| crystal | space group | case | method | mean density of states in a window of roughly ±0.2 eV centred on EF [states/eV per atom] |
|---|---|---|---|---|
| Zn2N | Pnnm, no. 58 | lattice fixed to that of Co2N | r2SCAN | 0.319 |